Calculated properties

| Formula | Symmetry | Method | Static permittivity |
|---|---|---|---|
| Ba$_2$Si$_5$O$_{12}$ | P2$_1$3 | r2SCAN0 | 12.1 |
| MgHe$_2$TiF$_6$ | Fm$\bar{3}$m | r2SCAN | 6.2 |
| KNdW2O8 | C2/m | r2SCAN | 12.2 |
| SnGaAgTe$_4$ | I$\bar{4}$ | r2SCAN and r2SCAN+rVV10 | 13.0 |